{"compound": "spinel Co₃Se₄", "method": "LDA", "calculated E_g [eV]": 0.00}
{"compound": "inverse spinel Ga₂MgO₄", "space_group": "Imma, #74", "method": "GW (G₀W₀@r2SCAN)", "calculated E_g [eV]": 5.47}
{"compound": "TmAgTe2", "space_group": "P3m1", "method": "HSE", "remark": "4f levels left out", "calculated E_g [eV]": 1.73}
{"compound": "BaLu₂S₄", "space_group": "Cmcm, #63", "method": "HSE", "calculated E_g [eV]": 2.18}
{"compound": "cubic Laves phase Ir₂Tm", "method": "r²SCAN", "remark": "4f levels left out", "calculated E_g [eV]": 0.00}
{"compound": "NiTa2F12", "space_group": "P-1", "system": "sheet, 2 layers", "method": "rVV10", "calculated E_g [eV]": 2.02}
{"compound": "Al₅Co₂NiPd₂", "space_group": "P1̄, #2", "method": "HSEsol", "calculated E_g [eV]": 0.00}
{"compound": "C12H24Cl2N4NiO18Sr2", "space_group": "P-1", "method": "HSE", "calculated E_g [eV]": 3.84}
{"compound": "ordered PtSi₁.₂₅Ge₀.₇₅", "space_group": "P4̄3m, #215", "method": "HSE", "calculated E_g [eV]": 0.00}
{"compound": "LaBiO2Br2", "space_group": "P4mm", "method": "HSE", "calculated E_g [eV]": 3.16}
{"compound": "V", "space_group": "Pmma, #51", "method": "r²SCAN", "calculated E_g [eV]": 0.00, "experiment": "V (phase not stated): band gap 0 eV (metallic, no gap)"}
{"compound": "4H-AlN", "method": "HSE", "calculated E_g [eV]": 5.31, "experiment": "AlN (4H, P63mc): band gap 5.9 eV (film, 298 K, approximate value, epitaxial layer on 4H-SiC, reflectance spectra)"}
{"compound": "CaMoNiO₆", "space_group": "P1̄, #2", "method": "r2SCAN+U", "calculated E_g [eV]": 1.44}
{"compound": "CdMg₂O₄Zn", "space_group": "P4̄m2, #115", "system": "P = 4 GPa", "method": "vdW-DF3-opt2", "calculated E_g [eV]": 1.37}
{"compound": "Ag₂Al₂Ga", "space_group": "P2/m, #10", "method": "HSE", "calculated E_g [eV]": 0.00}
{"compound": "Co₂FeNi₂Pt", "space_group": "P4mm, #99", "method": "LDA", "calculated E_g [eV]": 0.00}
{"compound": "PdAu3Zn4", "space_group": "P4/mmm", "method": "LDA", "calculated E_g [eV]": 0.00}
{"compound": "C4H9NaO7", "space_group": "P-1", "method": "HSE", "calculated E_g [eV]": 4.50}
{"compound": "NiSn4", "space_group": "P3121", "method": "HSE", "calculated E_g [eV]": 0.00}
{"compound": "H₆K₂O₆Ru", "space_group": "P1̄, #2", "method": "HSE", "calculated E_g [eV]": 2.34}
{"compound": "CrRb₂Se₂", "space_group": "Ibam, #72", "method": "HSE", "calculated E_g [eV]": 2.19}
{"compound": "CuRh₄Sc₅", "space_group": "P4/mmm, #123", "method": "AM05", "calculated E_g [eV]": 0.00}
{"compound": "InTe₃V", "space_group": "P2₁/m, #11", "method": "HSE06+D3", "calculated E_g [eV]": 0.42}
{"compound": "Al₃In₄P₆Sb", "space_group": "Cm, #8", "system": "under +1.5% shear between [001] and [010]", "method": "evGW@r2SCAN", "calculated E_g [eV]": 2.00}
{"compound": "F₆Fr₂KYb", "space_group": "Fm3̄m, #225", "method": "HSE", "calculated E_g [eV]": 6.77}
{"compound": "As₄CuPdSr₂", "system": "(110) film, ca. 8 Å thick, in the ordered crystal's own setting, outermost Pd sites occupied by Ni", "method": "HSE", "calculated E_g [eV]": 0.00}
{"compound": "S₅Sc₆Si", "space_group": "C2/m, #12", "system": "(010) face, thickness t = 5.5 Å", "method": "HSE", "calculated E_g [eV]": 0.00}
{"compound": "AgAlP2O7", "space_group": "P21/c", "method": "r²SCAN", "calculated E_g [eV]": 3.93}
{"compound": "Ag3SeF2", "space_group": "Immm", "system": "(010) surface, 5.2 Å film", "method": "LDA", "calculated E_g [eV]": 0.00}
{"compound": "Fe₃PdPt₂", "space_group": "P3m1, #156", "method": "HSE12", "calculated E_g [eV]": 0.00}
{"compound": "C₄H₅NO₄Se", "space_group": "P1̄, #2", "system": "[010] axis strained uniaxially by +0.8%", "method": "r2SCAN+D3(BJ)", "calculated E_g [eV]": 3.57}
{"compound": "Ag₂CdS₂SeSnTe", "space_group": "Cm, #8", "method": "HSE", "calculated E_g [eV]": 0.79}